Computed values

| Compound | Theory | Remark | Result |
|---|---|---|---|
| NiB(010) [Cmcm]/As2O5(100) [P212121] interface | r²SCAN+rVV10 | this method failed a lab check: work of separation | work of interfacial separation 1.38 J/m² |
| CaCN2(01-12) [R-3m]/ZnSe2(110) [Pa-3] interface | r²SCAN+rVV10 | - | work of interfacial separation 0.50 J/m²; minimum atom–atom distance between film and substrate 2.06 Å; interface dipole (ID) -0.79 eV |
| Fm-3m LiCl(100) on P42/nmc ZrO2(001) | r²SCAN+rVV10 | - | work of interfacial separation 1.10 J/m²; minimum atom–atom distance between film and substrate 1.89 Å; interface dipole (ID) -0.818 eV |
| P63/mmc MoS2(0001) on P-4m2 InGaAs2(112) [zincblende (110)] | r²SCAN+rVV10 | - | work of interfacial separation 0.253 J/m²; minimum atom–atom distance between film and substrate 3.27 Å; interface dipole (ID) 0.129 eV |
| HfN(110)–W(110) interface | r²SCAN+rVV10 | - | work of separation (WoS) 4.34 J/m²; work of adhesion (capped at twice the metal surface energy) 4.34 J/m²; contact angle 84 deg; equilibrium interfacial distance d_0 2.23 Å |
| Li(100) [Im-3m]/MnPd(001) [P4/mmm] interface | r²SCAN+rVV10 | - | work of interfacial separation 2.51 J/m²; minimum atom–atom distance between film and substrate 2.55 Å; CPD -1.74 eV |
| CaF2(111) [Fm-3m]/Ca2ZnN2(110) [I4/mmm] interface | r²SCAN+rVV10 | - | work of interfacial separation 0.65 J/m²; minimum atom–atom distance between film and substrate 2.33 Å; interface dipole (ID) -0.01 eV |
| GeO2(100) [P42/mnm]/Ge2Sb2Te5(0001) [P-3m1] interface | r²SCAN+rVV10 | - | work of interfacial separation 0.27 J/m²; minimum atom–atom distance between film and substrate 3.10 Å; interface dipole (ID) 1.04 eV |
| Pnnm RuSb2(110) on Pm-3m SrTiO3(110) | r²SCAN+rVV10 | - | work of interfacial separation 0.584 J/m²; minimum atom–atom distance between film and substrate 2.08 Å; interface dipole (ID) 0.520 eV |
| TmTl(100) [Pm-3m]/AlGa3N4(010) [Cm] [wurtzite (11-20)] interface | r²SCAN+rVV10 | this method failed a lab check: work of separation | work of interfacial separation 3.55 J/m² |
| WSe2(0001) [P63/mmc]/AlInAs2(112) [P-4m2] [zincblende (110)] interface | r²SCAN+rVV10 | - | work of interfacial separation 0.25 J/m²; minimum atom–atom distance between film and substrate 3.41 Å; interface dipole (ID) -0.05 eV |
| CoGa3(001) [P42/mnm]/NbPd3(001) [I4/mmm] interface | r²SCAN+rVV10 | - | work of interfacial separation 4.05 J/m²; minimum atom–atom distance between film and substrate 2.39 Å; CPD -0.10 eV |